Computed values

r²SCAN+rVV10 run on Sr2AlSnSe5 in Cmc21 finished: electrons per atom (filled shells, Al 3p) = 1.7, electrons per atom (filled shells, Sn 5s) = 1.6, band centre from the Fermi level (filled shells, Sn 5s) = -6.36 eV, electrons per atom (filled shells, Sn 5p) = 1.9, electrons per atom (filled shells, Se 4p) = 4.9, band centre from the Fermi level (filled shells, Se 4p) = -2.78 eV
r²SCAN+rVV10 run on BaTe(100) (Fm-3m)/SiO2(001) (P41212) junction finished: shortest distance across = 2.49 Å, interface dipole = -2.19 eV
DFT (r2SCAN) run on SrPtZnGa in R3m finished: volume = 22.7 Å³ per atom
DFT (r2SCAN) run on CrB-type NbB in Cmcm finished: percent change of axes for 1 percent of volume (a) = 0.34, percent change of axes for 1 percent of volume (b) = 0.35, percent change of axes for 1 percent of volume (c) = 0.31
DFT (r2SCAN) run on SnNi2Tm6 in Immm (remark: 4f moments left out) finished: net magnetic moment = 0.00 μB per atom
r²SCAN with HSE06 band edges run on rock-salt calcium sulfide in Fm-3m, V(Ca) finished: zero phonon line (electron capture at charge -1) = 2.40 eV, relaxation energy (electron capture at charge -1) = 0.54 eV, mean phonon energy (electron capture at charge -1) = 32 meV, lower bound on the Huang Rhys factor (electron capture at charge -1) = 17.0, classical barrier to nonradiative capture (electron capture at charge -1) = 1.61 eV, emission peak if radiative (electron capture at charge -1) = 1.86 eV
DFT (r2SCAN) run on Mg4Sr3Si4 in Immm finished: electrons per atom (filled shells, Si 3p) = 4.2, band centre from the Fermi level (filled shells, Si 3p) = -2.29 eV
DFT (r2SCAN) run on amorphous Si0.71Sr0.29Ox (remark: a learned potential made the glass) finished: calculated gap with tail states = 4.476 eV
r²SCAN+U+rVV10 shifted to the HSE06 gap run on Mn2CaTl3Cl9 in P-3m1 finished: onset of direct absorption at 1 per μm = 5.17 eV, calculated onset above band gap = 0.40 eV, onset of direct absorption at 10 per μm = 5.85 eV, direct absorption at 589 nm = 0.00 per μm, efficiency of an ideal solar cell 0.5 μm thick by direct absorption = 0.0 %
DFT (r2SCAN) run on LuBi3O6 in R-3 finished: bulk over shear modulus = 1.74, longitudinal sound speed = 3.47 km/s, transverse sound speed = 1.98 km/s, mean sound speed = 2.20 km/s, Debye temperature = 255 K, minimum lattice thermal conductivity = 0.63 W/(m K)
DFT-PBEsol run on Ir6RuCr in P4/mmm, Co(Ir) (site 1 of 2), substitution level 1/24 finished: density of states within about 0.4 eV of the Fermi level = 0.977 states/eV per atom, spin polarisation near the Fermi level = 3.78 %, net spin moment of the cell = 3.632 μB, largest spin moment on one atom = 1.260 μB
DFT (r2SCAN) run on NiAs-type rhodium monotelluride finished: plasma energy = 5.7 eV, root mean square Fermi speed = 0.65 ×10⁶ m/s, states of both spins at Fermi level = 0.58 per eV per atom, electron phonon coupling lambda = 0.64, transport electron phonon coupling = 0.72, phonon energy below which half of the transport coupling lies = 12 meV
r²SCAN + SOC run on Al4Ni15Cr in P4/mmm finished: spin magnetisation = 0.08 T
r²SCAN+U+rVV10 run on CsFeBr4 in Pnma finished: gap slope with pressure = -62.2 meV/GPa, calculated gap slope with log volume = 0.72 eV, calculated least direct gap slope with log volume = 0.96 eV, log moment slope with log volume = 0.05, hydrostatic bulk modulus = 11.6 GPa
DFT (r2SCAN) run on Fe–Sn glass (84 at.% Fe and 16 at.% Sn) (remark: a learned potential made the glass; some cells are partly ordered; this method failed its lab check) finished: vibrational thermal conductivity at 300 K = 0.76 W/(m K)
DFT (r2SCAN) run on CaRu2GeAs in I4mm finished: lattice constant a = 4.222 Å, lattice constant c = 10.11 Å, density = 7.185 g/cm³, mean distance to the nearest neighbour = 2.586 Å, shortest distance between two atoms = 2.411 Å
DFT (r2SCAN) run on TiCaBaO4 in P21/c finished: shear modulus = 30 GPa, Young's modulus = 78 GPa
DFT (r2SCAN) run on Sc5YS6 in C2/m finished: permittivity at 633 nm (ε1) = -6.0, permittivity at 633 nm (ε2) = 2.1
r²SCAN+rVV10 run on Bi2Al4O9(010) (Pbam)/Bi2GeTe4(0001) (R-3m) junction finished: work of separation = 0.166 J/m², shortest distance across = 3.48 Å, interface dipole = 0.00219 eV
r²SCAN+rVV10 with HSE06 band edges run on HgIn(11-20) (R-3m) contact on SrSe(100) (Fm-3m) (remark: this method failed a lab check: a barrier's change between two metals on one substrate) finished: electron barrier = 0.93 eV, hole barrier = 2.01 eV
DFT (r2SCAN) run on molybdenum diphosphide (MoP2) in C2/m, 3 GPa (remark: without LO-TO splitting) finished: highest zone-center phonon frequency = 481 cm⁻¹
r²SCANh run on Cu2B2Se3S in C2 finished: net magnetic moment = 0.00 μB per atom
r²SCAN+rVV10 with HSE06 band edges run on RhGeTe3 in R-3, Br(Te) finished: emission width at 300 K (electron capture at charge 0) = 0.21 eV
hybrid DFT (HSE06) run on francium chloride (FrCl) in Fm-3m finished: calculated least direct gap = 5.75 eV, calculated band gap with spin-orbit coupling = 5.35 eV, calculated least direct gap with spin-orbit coupling = 5.61 eV